First-principles data

We ran r2SCAN + SOC on SrPtGeO₅ (C2/c, #15) (remark: The undoped crystal's own electrons and holes change the coefficient by 10 μV/K or more up to 10¹⁹ per cm³ at 600 K and up to 10²⁰ at 900 K, and the second set's often at heavier doping and lower temperature too. Those values, of which some even have their sign reversed, hang on the gap, and on giving electrons and holes the same relaxation time. r2SCAN usually makes a gap too narrow. HSE06 gives these bands a gap of 1.90 eV) and found that its intrinsic Seebeck coefficient along the direction of highest electrical conductivity at 600 K is 167 μV K⁻¹, its intrinsic Seebeck coefficient along the direction of highest electrical conductivity at 900 K is 286 μV K⁻¹, its Seebeck coeff. (intrinsic, 2nd most conductive direction, 600 K) is -190 μV K⁻¹, its Seebeck coeff. (intrinsic, 2nd most conductive direction, 900 K) is -268 μV K⁻¹, its thermoelectric power of the undoped crystal along its least conducting principal axis at 600 K is -553 μV K⁻¹ and its thermoelectric power of the undoped crystal along its least conducting principal axis at 900 K is -430 μV K⁻¹.
We ran r2SCAN + SOC on Y₃BiO₃ (yttrium bismuth oxide) (C2/m, #12) (remark: The undoped crystal's own electrons and holes change the coefficient by 10 μV/K or more up to 10¹⁹ per cm³ at 600 K and up to 10¹⁹ at 900 K, and the second set's often at heavier doping and lower temperature too. Those values hang on the gap, and on giving electrons and holes the same relaxation time. r2SCAN usually makes a gap too narrow. HSE06 gives these bands a gap of 0.70 eV) and found that its thermoelectric power of the undoped crystal along its least conducting principal axis at 300 K is -27 μV K⁻¹, its thermoelectric power of the undoped crystal along its least conducting principal axis at 600 K is -89 μV K⁻¹ and its thermoelectric power of the undoped crystal along its least conducting principal axis at 900 K is -124 μV K⁻¹.
We ran r2SCAN + SOC on SrZn₂Sb₂ (strontium zinc antimonide) (P3̄m1, #164) (remark: The undoped crystal's own electrons and holes change the coefficient by 10 μV/K or more up to 10²⁰ per cm³ at 300 K, up to 10²⁰ at 600 K and up to 10²⁰ at 900 K, and the second set's often at heavier doping and lower temperature too. Those values, of which some even have their sign reversed, hang on the overlap, and on giving electrons and holes the same relaxation time. r2SCAN can close a real gap. HSE06 gives these bands a gap of 0.13 eV) and found that its intrinsic a-axis thermopower at 300 K is -52 μV K⁻¹, its intrinsic a-axis thermopower at 600 K is -64 μV K⁻¹, its intrinsic a-axis thermopower at 900 K is -70 μV K⁻¹, its undoped c-axis Seebeck coefficient at 300 K is 114 μV K⁻¹, its undoped c-axis Seebeck coefficient at 600 K is 175 μV K⁻¹ and its undoped c-axis Seebeck coefficient at 900 K is 188 μV K⁻¹.
When TaS₃ (tantalum sulfide) (P2₁/m, #11) is calculated with r2SCAN + SOC (remark: The undoped crystal's own electrons and holes change the coefficient by 10 μV/K or more up to 10¹⁹ per cm³ at 300 K, up to 10²⁰ at 600 K and up to 10²⁰ at 900 K, and the second set's often at heavier doping and lower temperature too. Those values, of which some even have their sign reversed, hang on the gap, and on giving electrons and holes the same relaxation time. r2SCAN usually makes a gap too narrow. HSE06 gives these bands a gap of 0.49 eV), the thermopower S (undoped, T = 300 K) is 13 μV K⁻¹, the thermopower S (undoped, T = 600 K) is -6 μV K⁻¹ and the thermopower S (undoped, T = 900 K) is -16 μV K⁻¹.
We ran HSE06 + SOC on AuTe₂Cl (Cmcm, #63) and found that its intrinsic a-axis thermopower at 300 K is 27 μV K⁻¹, its intrinsic a-axis thermopower at 600 K is 40 μV K⁻¹ and its intrinsic a-axis thermopower at 900 K is 38 μV K⁻¹.
We ran HSE06 + SOC on ullmannite-type BiIrS and found that its thermopower S (undoped, T = 600 K) is 364 μV K⁻¹ and its thermopower S (undoped, T = 900 K) is 247 μV K⁻¹.
When ordered MgHf₀.₅Ti₀.₅N₂ (P2/m, #10) is calculated with r2SCAN + SOC (remark: The undoped crystal's own electrons and holes change the coefficient by 10 μV/K or more up to 10¹⁸ per cm³ at 900 K, and the second set's often at heavier doping and lower temperature too. Those values hang on the gap, and on giving electrons and holes the same relaxation time. r2SCAN usually makes a gap too narrow. HSE06 gives these bands a gap of 1.54 eV), the intrinsic Seebeck coefficient along the direction of highest electrical conductivity at 600 K is -182 μV K⁻¹, the intrinsic Seebeck coefficient along the direction of highest electrical conductivity at 900 K is -140 μV K⁻¹, the Seebeck coeff. (intrinsic, 2nd most conductive direction, 600 K) is -13 μV K⁻¹, the Seebeck coeff. (intrinsic, 2nd most conductive direction, 900 K) is -57 μV K⁻¹, the thermoelectric power of the undoped crystal along its least conducting principal axis at 600 K is -298 μV K⁻¹ and the thermoelectric power of the undoped crystal along its least conducting principal axis at 900 K is -167 μV K⁻¹.
We ran r2SCAN + SOC on Ba2TeSe (R-3m) and found that its thermopower S (undoped, T = 900 K) is -482 μV K⁻¹.
When Hf₂ZrNiPd₃As₄ (Pm, #6) is calculated with HSE06 + SOC, the intrinsic Seebeck coefficient along the direction of highest electrical conductivity at 300 K is 5 μV K⁻¹, the intrinsic Seebeck coefficient along the direction of highest electrical conductivity at 600 K is 9 μV K⁻¹, the intrinsic Seebeck coefficient along the direction of highest electrical conductivity at 900 K is 15 μV K⁻¹, the Seebeck coeff. (intrinsic, 2nd most conductive direction, 300 K) is -4 μV K⁻¹, the Seebeck coeff. (intrinsic, 2nd most conductive direction, 600 K) is -9 μV K⁻¹ and the Seebeck coeff. (intrinsic, 2nd most conductive direction, 900 K) is -13 μV K⁻¹.
When CdSe (cadmium selenide) (Fm3̄m, #225) is calculated with HSE06 + SOC, the thermopower S (undoped, T = 300 K) is -137 μV K⁻¹, the thermopower S (undoped, T = 600 K) is -49 μV K⁻¹ and the thermopower S (undoped, T = 900 K) is -26 μV K⁻¹.
When LiLaGe₂ (lithium lanthanum germanide) (Pnma, #62) is calculated with HSE06 + SOC, the thermopower S (undoped, T = 300 K) is 5 μV K⁻¹, the thermopower S (undoped, T = 600 K) is 6 μV K⁻¹ and the thermopower S (undoped, T = 900 K) is 0 μV K⁻¹.
We ran r2SCAN + SOC on GaGeAsS (P3m1) (remark: The undoped crystal's own electrons and holes change the coefficient by 10 μV/K or more up to 10¹⁸ per cm³ at 900 K, and the second set's often at heavier doping and lower temperature too. Those values hang on the gap, and on giving electrons and holes the same relaxation time. r2SCAN usually makes a gap too narrow. HSE06 gives these bands a gap of 1.50 eV) and found that its thermopower S (undoped, T = 600 K) is -170 μV K⁻¹ and its thermopower S (undoped, T = 900 K) is -124 μV K⁻¹.
When Nb₂Co₂InSb (niobium cobalt indium antimonide) (I4̄2d, #122) is calculated with HSE06 + SOC, the thermopower S (undoped, T = 600 K) is 234 μV K⁻¹ and the thermopower S (undoped, T = 900 K) is 112 μV K⁻¹.
When LuAuSi (lutetium gold silicide) (P6̄m2, #187) is calculated with HSE06 + SOC, the intrinsic a-axis thermopower at 300 K is 0 μV K⁻¹, the intrinsic a-axis thermopower at 600 K is 0 μV K⁻¹, the intrinsic a-axis thermopower at 900 K is -2 μV K⁻¹, the undoped c-axis Seebeck coefficient at 300 K is -39 μV K⁻¹, the undoped c-axis Seebeck coefficient at 600 K is -66 μV K⁻¹ and the undoped c-axis Seebeck coefficient at 900 K is -84 μV K⁻¹.
When Bi₂Te₃ (bismuth telluride) (C2/m, #12) is calculated with r2SCAN + SOC (remark: The undoped crystal's own electrons and holes change the coefficient by 10 μV/K or more up to 10¹⁹ per cm³ at 300 K, up to 10²⁰ at 600 K and up to 10²⁰ at 900 K, and the second set's often at heavier doping and lower temperature too. Those values, of which some even have their sign reversed, hang on the gap, and on giving electrons and holes the same relaxation time. r2SCAN usually makes a gap too narrow. HSE06 gives these bands a gap of 0.13 eV), the intrinsic Seebeck coefficient along the direction of highest electrical conductivity at 300 K is -113 μV K⁻¹, the intrinsic Seebeck coefficient along the direction of highest electrical conductivity at 600 K is -107 μV K⁻¹, the intrinsic Seebeck coefficient along the direction of highest electrical conductivity at 900 K is -92 μV K⁻¹, the Seebeck coeff. (intrinsic, 2nd most conductive direction, 300 K) is -42 μV K⁻¹, the Seebeck coeff. (intrinsic, 2nd most conductive direction, 600 K) is 10 μV K⁻¹ and the Seebeck coeff. (intrinsic, 2nd most conductive direction, 900 K) is 39 μV K⁻¹.
We ran r2SCAN + SOC on NbOI3 (C2) (remark: The undoped crystal's own electrons and holes change the coefficient by 10 μV/K or more up to 10¹⁹ per cm³ at 900 K, and the second set's often at heavier doping and lower temperature too. Those values hang on the gap, and on giving electrons and holes the same relaxation time. r2SCAN usually makes a gap too narrow. HSE06 gives these bands a gap of 1.42 eV) and found that its intrinsic Seebeck coefficient along the direction of highest electrical conductivity at 600 K is 798 μV K⁻¹, its intrinsic Seebeck coefficient along the direction of highest electrical conductivity at 900 K is 563 μV K⁻¹, its Seebeck coeff. (intrinsic, 2nd most conductive direction, 600 K) is -230 μV K⁻¹, its Seebeck coeff. (intrinsic, 2nd most conductive direction, 900 K) is -158 μV K⁻¹, its thermoelectric power of the undoped crystal along its least conducting principal axis at 600 K is 413 μV K⁻¹ and its thermoelectric power of the undoped crystal along its least conducting principal axis at 900 K is 313 μV K⁻¹.